First-principles data

monoclinic Hf2Ti2C3 (001) (C2/m) was studied in DFT (r2SCAN), where its r2SCAN energy change on adsorption of H2O without dissociation equals -1.10 eV.